At the GGA-PBE level, ZnMgO<sub>2</sub> (F-43m) shows a conventional cell volume of 795.3 Å³ and a number of formula units Z of 16.

At the MACE-MPA-0 (machine-learned potential) level, FeRh<sub>2</sub>Hf (P4/mmm) (remark: not the ground state) shows a conventional cell volume (4 atoms) of 60.49 Å³.

At the r2SCAN+rVV10 level, Sn<sub>3</sub>S<sub>2</sub>O<sub>24</sub>Se<sub>4</sub> (P2<sub>1</sub>/c) shows a conventional cell volume of 869.2 Å³ and a number of formula units Z of 2.

According to r2SCAN+rVV10, Ag<sub>2</sub>CaSrSb<sub>2</sub> (P-3m1) has a conventional cell volume of 159.3 Å³ and a number of atoms in the cell of 6.

According to GGA-PBEsol, Ti3NbSi8 (Cm) has a conventional cell volume of 338.3 Å³ and a number of atoms in the cell of 24.

According to r2SCAN+U, CoKO<sub>2</sub> (P6<sub>3</sub>/mmc) has a conventional cell volume (8 atoms) of 87.92 Å³ and a volume per atom of 10.99 Å³.

According to PET-OMAD-S (machine-learned potential), AgHg2GaSe3S (Cm) has a conventional cell volume (Z = 2) of 409.0 Å³ and a volume per atom of 25.56 Å³.

According to rSCAN, TaKAs<sub>2</sub> (I-42d) has a conventional cell volume (Z = 4) of 541.6 Å³ and a volume per atom of 33.85 Å³.

At the GGA-PBEsol level, fluorite-type NpH<sub>2</sub> (remark: not the ground state) shows a conventional cell volume of 136.1 Å³ and a number of atoms in the cell of 12.

According to GGA-PBEsol, FeCrB<sub>8</sub> (P2/m) has a conventional cell volume (Z = 1) of 71.68 Å³.

According to HSE06+D3, C16H4F6P2Se2 (P-1) has a conventional cell volume (30 atoms) of 395.9 Å³.

At the r2SCAN+D4 level, Ge<sub>2</sub>As<sub>2</sub>Te (Cc) shows a conventional cell volume of 517.2 Å³ and a number of atoms in the cell of 20.